Computed values

NaOH·H₂O [No. 61] by r2SCAN+rVV10 -> S_vib at 50 K 6.0 J/(mol K), S_vib at 100 K 23.4 J/(mol K), S_vib at 200 K 59.4 J/(mol K), S_vib at 298 K 87.6 J/(mol K), S_vib at 600 K 152.4 J/(mol K), S_vib at 1000 K 210.0 J/(mol K); vs experiment: standard entropy 100 J/(mol K) for NaOH(H2O) (298 K)
As₂BaCaZn [No. 36] by r2SCAN+rVV10 -> S_vib at 50 K 24.0 J/(mol K), S_vib at 100 K 72.0 J/(mol K), S_vib at 200 K 143.5 J/(mol K), S_vib at 298 K 190.5 J/(mol K), S_vib at 600 K 276.0 J/(mol K), S_vib at 1000 K 339.0 J/(mol K)
YPtP [P-6m2] by r²SCAN -> S_vib at 50 K 13.2 J/(mol K), S_vib at 100 K 39.3 J/(mol K), S_vib at 200 K 78.9 J/(mol K), S_vib at 298 K 105.9 J/(mol K), S_vib at 600 K 156.0 J/(mol K), S_vib at 1000 K 193.8 J/(mol K)
ordered Hg₀.₂Cd₀.₈Se [No. 160] by r2SCAN+rVV10 -> S_vib at 50 K 21.0 J/(mol K), S_vib at 100 K 42.2 J/(mol K), S_vib at 200 K 72.0 J/(mol K), S_vib at 298 K 90.8 J/(mol K), S_vib at 600 K 125.0 J/(mol K), S_vib at 1000 K 150.4 J/(mol K)
alpha-CNb₂ [No. 62] by r²SCAN -> S_vib at 50 K 2.1 J/(mol K), S_vib at 100 K 13.5 J/(mol K), S_vib at 200 K 39.3 J/(mol K), S_vib at 298 K 60.6 J/(mol K), S_vib at 600 K 106.2 J/(mol K), S_vib at 1000 K 142.8 J/(mol K); vs experiment: CNb2 (β): standard entropy 64.2 J/(mol K) (298.15 K)
β-B₄HgO₇ by r²SCAN -> S_vib at 50 K 13 J/(mol K), S_vib at 100 K 36 J/(mol K), S_vib at 200 K 86 J/(mol K), S_vib at 298 K 137 J/(mol K), S_vib at 600 K 276 J/(mol K), S_vib at 1000 K 409 J/(mol K)
CaIn₂ [No. 194] by r²SCAN -> S_vib at 50 K 17.7 J/(mol K), S_vib at 100 K 49.5 J/(mol K), S_vib at 200 K 94.5 J/(mol K), S_vib at 298 K 123.0 J/(mol K), S_vib at 600 K 174.3 J/(mol K), S_vib at 1000 K 212.4 J/(mol K)
V3O5F [Pmn21] by r2SCAN+U -> S_vib at 50 K 3.6 J/(mol K), S_vib at 100 K 23.4 J/(mol K), S_vib at 200 K 85.5 J/(mol K), S_vib at 298 K 145.8 J/(mol K), S_vib at 600 K 279.0 J/(mol K), S_vib at 1000 K 388.8 J/(mol K)